Calculated properties

compound; space group; system; functional; remark; result
PGaO2S; P4mm; -; rVV10; -; lowest ω_opt(Γ) (< 0 if imaginary) -389.2 cm-1
ordered BeS0.5Te0.5; I-42d; -; PET-OMat-S (machine-learned potential); -; lowest ω_opt(Γ) (< 0 if imaginary) 123.0 cm-1
Ir4Cu3; R3; at 20 GPa; HSE12; -; lowest ω_opt(Γ) (< 0 if imaginary) 118.2 cm-1
K2AuBr2Cl2; Cmmm; -1.5% biaxial strain in the (001) plane; PBEsol; -; lowest ω_opt(Γ) (< 0 if imaginary) 49.51 cm-1
MgLi2SnTe4; I-4; -; HSE06; -; lowest ω_opt(Γ) (< 0 if imaginary) 46.39 cm-1
Ga8P5Sb3; Pm; -; PET-OMAD-S (machine-learned potential); -; lowest ω_opt(Γ) (< 0 if imaginary) 38.54 cm-1
MAX-phase V2GaC; -; -; HISS; -; lowest ω_opt(Γ) (< 0 if imaginary) 105.0 cm-1
ordered Sn0.1Si0.3Ge0.6; Cm; +2.25% [010]/[100] shear strain; HSE06; -; lowest ω_opt(Γ) (< 0 if imaginary) 71.61 cm-1
CdHe2TiF6; Fm-3m; -; LDA; -; lowest ω_opt(Γ) (< 0 if imaginary) -37.56 cm-1
bismuth orthoniobate (BiNbO4); C2/c; under biaxial strain of +1% in the (001) plane; LC-ωPBE; -; lowest ω_opt(Γ) (< 0 if imaginary) 39.87 cm-1
GaSCl; P21/m; -; LDA; -; lowest ω_opt(Γ) (< 0 if imaginary) 65.90 cm-1
Ti2Fe2Rh2SiAl; P-4m2; -; PET-OMat-S (machine-learned potential); -; lowest ω_opt(Γ) (< 0 if imaginary) 152.1 cm-1
NaZnCl3; R-3; -; MACE-MPA-0 (machine-learned potential); -; lowest ω_opt(Γ) (< 0 if imaginary) 53.32 cm-1
wolframite-type nickel(II) molybdate; P2/c; under biaxial strain of -2% in the (001) plane; r²SCAN; not the ground state; lowest ω_opt(Γ) (< 0 if imaginary) 107.3 cm-1
V4C2SSe; P-6m2; -; HSE06; -; lowest ω_opt(Γ) (< 0 if imaginary) 115.2 cm-1
MgHfZnGa; Pmmm; -; HSE06; -; lowest ω_opt(Γ) (< 0 if imaginary) 121.0 cm-1
MgZn3S3Se; Amm2; under biaxial strain of -3% in the (001) plane; r²SCAN; -; "lowest ω_opt(Γ) (< 0 if imaginary) 60.49 cm-1; ε∞ (isotropic average) 5.224; isotropically averaged refractive index n(λ → ∞) 2.286"
Al2S2Se; Imm2; -; BEEF-vdW; -; lowest ω_opt(Γ) (< 0 if imaginary) 60.77 cm-1
ZnIn2TiO6; R3; -4.5% [0001] uniaxial strain; r²SCAN; -; "lowest ω_opt(Γ) (< 0 if imaginary) 123.1 cm-1; ε∞ (isotropic average) 4.948; isotropically averaged refractive index n(λ → ∞) 2.224; double refraction (ne − no) -0.149"
w-boron nitride; P6_3mc; +2.25% [11-20]/[1-100] shear strain; PET-OMat-S (machine-learned potential); -; lowest ω_opt(Γ) (< 0 if imaginary) 452.7 cm-1
Ga5N2As3; R3m; -; r²SCAN; -; lowest ω_opt(Γ) (< 0 if imaginary) 48.77 cm-1
K2CdSiS3Te; Cm; -; HSE06; -; lowest ω_opt(Γ) (< 0 if imaginary) 45.75 cm-1
WC-type niobium(III) nitride; -; +1.5% [11-20]/[1-100] shear strain; SevenNet-l3i5 (machine-learned potential); -; lowest ω_opt(Γ) (< 0 if imaginary) 433.7 cm-1
In5GaP5As; P3m1; under biaxial strain of +2% in the (11-20) plane, other dimensions fixed; PBEsol; -; lowest ω_opt(Γ) (< 0 if imaginary) 32.81 cm-1
Sc2S; P-3m1; +3.6% [1-100] uniaxial strain, lateral dimensions fixed; HSE06; -; lowest ω_opt(Γ) (< 0 if imaginary) 167.4 cm-1
ordered Hf0.5Zr0.5V5; C2/m; under biaxial strain of -0.8% in the (001) plane; MACE-MPA-0 (machine-learned potential); -; lowest ω_opt(Γ) (< 0 if imaginary) 77.76 cm-1
AcScTeO6; P312; +1% [0001] uniaxial strain; HSE06; -; lowest ω_opt(Γ) (< 0 if imaginary) 103.3 cm-1
Hf5Al; Cmmm; -; PET-MAD-S 1.6 (machine-learned potential); -; lowest ω_opt(Γ) (< 0 if imaginary) 86.86 cm-1
Li2BaI4; C2/m; -; PET-OMat-S (machine-learned potential); -; lowest ω_opt(Γ) (< 0 if imaginary) 19.38 cm-1
silicon monophosphide (SiP); C2/m; +1.5% [010] uniaxial strain; PET-MAD-S 1.6+D3(BJ) (machine-learned potential); -; lowest ω_opt(Γ) (< 0 if imaginary) 92.82 cm-1
MnIrCoPb; F-43m; at 12 gigapascals; SevenNet-0 (machine-learned potential); -; lowest ω_opt(Γ) (< 0 if imaginary) 118.1 cm-1
MoRu2Ni; P4/mmm; -; HSE03; -; lowest ω_opt(Γ) (< 0 if imaginary) 94.12 cm-1